{"formula": "ordered Mg₀.₇₅Zn₀.₂₅O", "sg": "P4/mmm", "case": "biaxially strained by -1.6% in the (001) plane", "xc": "PBEsol", "elastic stiffness c33 [GPa]": 263.5, "elastic stiffness c44 [GPa]": 124.3, "strain-induced change in total energy [meV per atom]": 5.297, "mean in-plane stress σ_∥ (positive = tensile) [GPa]": -5.464, "ν_H": 0.234, "aggregate compressional wave velocity V_P [km/s]": 8.575}
{"formula": "Ni₄Fe₃As₄", "sg": "I4̄2m", "xc": "r2SCAN", "calculated density [g/cm^3]": 7.01, "energy above the convex hull of competing phases [meV per atom]": 62, "E_coh [eV/atom]": 4.17, "Fermi-level density of states [per eV per atom]": 0.21}